Simulation summary

v2-sregTM predicts that a film, in (110) orientation, of Ta2S3 (about 11 Å thick, with Mo for the outermost Ta) has a density of electronic states g(E) within roughly 0.2 eV on either side of the Fermi level of 0.318 states/eV per atom, a spin polarisation near the Fermi level of 11.07 % and a maximum local spin moment of 0.537 Bohr magnetons.
SOGGA gives a 2D sheet of WReSeS3 a density of electronic states g(E) within roughly 0.2 eV on either side of the Fermi level of 0.434 states/eV per atom.
MS0 predicts that tetragonal Hf2Ge (I4/mcm) has a density of electronic states g(E) within roughly 0.2 eV on either side of the Fermi level of 0.366 states/eV per atom.
LDA predicts that Ag3POSe3 (Cm) has a density of electronic states g(E) within roughly 0.2 eV on either side of the Fermi level of 0.022 states/eV per atom.
OFR2 gives hexagonal Sc3CuGa3Ge2 (P-62m) a density of electronic states g(E) within roughly 0.2 eV on either side of the Fermi level of 0.470 states/eV per atom.
MS-B86bl predicts that tetragonal In2Ga2AsSb3 (P4mm) has a density of electronic states g(E) within roughly 0.2 eV on either side of the Fermi level of 0.575 states/eV per atom.
LDA gives NbSn (R-3m) a density of electronic states g(E) within roughly 0.2 eV on either side of the Fermi level of 0.874 states/eV per atom and a mean Fermi velocity ⟨vF⟩ of 4.598 10⁵ m/s.
LDA (VWN) predicts that tetragonal Sr2FeTaO6 (P4/mmm) (+3% biaxial strain in the (001) plane) has a density of electronic states g(E) within roughly 0.2 eV on either side of the Fermi level of 0.312 states/eV per atom, a spin polarisation near the Fermi level of -43.98 % and a maximum local spin moment of 3.170 Bohr magnetons.